First-principles data

We ran GGA-PBEsol on Mn5CoIn6 (Immm, orthorhombic) and found that its unit-cell volume is 443.3 Å³ and its number of atoms in the cell is 24.

When CaAg2Ga3 (P6/mmm, hexagonal) is calculated with TM, the unit-cell volume (Z = 1) is 112.2 Å³.

When MnRe2FeB4 (Pm, monoclinic) is calculated with r²SCAN, the unit-cell volume (Z = 1) is 73.88 Å³ and the volume per atom is 9.234 Å³.

When Al2RuPd (Fm-3m) is calculated with WC, the unit-cell volume (16 atoms) is 217.0 Å³.

When HgIn2SnSe2S4 (I41/amd, tetragonal) is calculated with r2SCAN+rVV10, the unit-cell volume is 2010 Å³ and the number of atoms in the cell is 80.

We ran GGA-PBE on Hf2CN (C2/m, monoclinic) and found that its unit-cell volume (16 atoms) is 194.7 Å³.

When BaVRuH6 (Cc) is calculated with r2SCANh, the unit-cell volume is 418.7 Å³, the number of atoms in the cell is 36 and the volume per atom is 11.63 Å³.

When Rb3AlGa2O6 (C2/m, monoclinic) is calculated with MACE-MPA-0 (machine-learned potential), the unit-cell volume (24 atoms) is 319.5 Å³.